First-principles data

[DFT (r2SCAN)] SmRhSn [P-62m, #189]: plasma frequency = 3.22 eV, rms Fermi velocity = 3.18 ×10⁵ m/s, resistivity times mean free path = 17.9 ×10⁻¹⁶ Ω m², lowest plasma frequency = 2.73 eV, highest plasma frequency = 4.03 eV, resistivity times mean free path along best axis = 11.6 ×10⁻¹⁶ Ω m²
[DFT (r2SCAN)] Y7Fe4C9 [C2/m]: plasma frequency = 1.47 eV, rms Fermi velocity = 2.92 ×10⁵ m/s, resistivity times mean free path = 69.8 ×10⁻¹⁶ Ω m², lowest plasma frequency = 0.77 eV, highest plasma frequency = 2.13 eV, resistivity times mean free path along best axis = 35.4 ×10⁻¹⁶ Ω m²